Computed values

Q: What does r2SCAN meta-GGA give for a neutral missing Ge atom (5-fold site) in La₂Pd₄Ge₃Si in P-4m2 (30-atom cell)?
A: The electronic DOS in a window of about ±0.4 eV centered on the Fermi energy is 0.515 states/eV per atom.

Task: estimate the r2SCAN meta-GGA result for a neutral missing Y atom (site 3 of 3) in CaY₃Ag₄ in P4/mmm (32-atom cell).
Answer: electronic DOS in a window of about ±0.4 eV centered on the Fermi energy 0.715 states/eV per atom

Task: estimate the MS-PBEl result for Ca8SnGeP2 in I4/mmm (at 1 GPa).
Answer: electronic DOS in a window of about ±0.4 eV centered on the Fermi energy 0.362 states/eV per atom

Task: estimate the HSE06 hybrid DFT result for Ba₂MgZnAl in Cm.
Answer: electronic DOS in a window of about ±0.4 eV centered on the Fermi energy 0.591 states/eV per atom and ΔE_mix vs. Immm Ba₂Zn₂Al and Immm Ba₂Mg₂Al 11.26 meV atom⁻¹

Task: estimate the MS-B86bl result for Gd₂Ir₃Rh₃C₂ in R-3m (1 + 1 superlattice).
Answer: electronic DOS in a window of about ±0.4 eV centered on the Fermi energy 0.429 states/eV per atom, spin polarisation of the electronic states near the Fermi level 0.80 % and highest spin moment of any atom 6.849 μ_B

Task: estimate the PBEsol+D3(BJ) result for CH₄Bi₂O in P-42₁m (at 3 GPa).
Answer: electronic DOS in a window of about ±0.4 eV centered on the Fermi energy 0.175 states/eV per atom

Task: estimate the rev-vdW-DF2 result for TiMoSn₂S₈ in P2/m.
Answer: electronic DOS in a window of about ±0.4 eV centered on the Fermi energy 0.411 states/eV per atom

Task: estimate the r2SCAN meta-GGA result for a neutral W vacancy in Ti2WCo in P4/mmm (32-atom cell).
Answer: electronic DOS in a window of about ±0.4 eV centered on the Fermi energy 0.871 states/eV per atom, spin polarisation of the electronic states near the Fermi level 6.93 %, M_tot per cell 2.742 μ_B and highest spin moment of any atom 1.303 μ_B

Task: estimate the DFT-LDA result for Ti₃AlC₂ in P6₃/mmc (-3% biaxial strain in the (11-20) plane).
Answer: electronic DOS in a window of about ±0.4 eV centered on the Fermi energy 0.330 states/eV per atom

Q: What does HSEsol give for MgIn₂Bi in P4/mmm (remark: doubtful)?
A: The electronic DOS in a window of about ±0.4 eV centered on the Fermi energy is 0.388 states/eV per atom.

Task: estimate the DFT (PBEsol) result for a substitutional Cd impurity at the Mg site in CaMgAg₅ in I-4m2 (1 in 4).
Answer: electronic DOS in a window of about ±0.4 eV centered on the Fermi energy 0.360 states/eV per atom

Q: What does N12 give for a neutral missing Zn atom in VRu₂Zn in Fm-3m (32-atom cell)?
A: The electronic DOS in a window of about ±0.4 eV centered on the Fermi energy is 0.947 states/eV per atom.

Task: estimate the r2SCAN+D3(BJ)+SOC result for a substitutional Li impurity at the Ag site in Pd₃AgZn in C2/m (1 in 6).
Answer: electronic DOS in a window of about ±0.4 eV centered on the Fermi energy 0.390 states/eV per atom

Task: estimate the r2SCAN meta-GGA result for MgHg₂Hf₃Ti₃Ag₃ in Cmm2 (+0.5% uniaxial strain along [010]).
Answer: electronic DOS in a window of about ±0.4 eV centered on the Fermi energy 0.562 states/eV per atom, strain energy 0.065 meV atom⁻¹ and longitudinal stress in uniaxial tension (+) or compression (−) 0.338 GPa

Task: estimate the HSE06 hybrid DFT result for Sr₂MgCdAl₈ in Immm.
Answer: electronic DOS in a window of about ±0.4 eV centered on the Fermi energy 0.399 states/eV per atom

Task: estimate the HSE06 hybrid DFT result for Sc4HfTiIn6 in I4/mmm.
Answer: electronic DOS in a window of about ±0.4 eV centered on the Fermi energy 0.409 states/eV per atom, spin polarisation of the electronic states near the Fermi level 42.33 % and highest spin moment of any atom 1.304 μ_B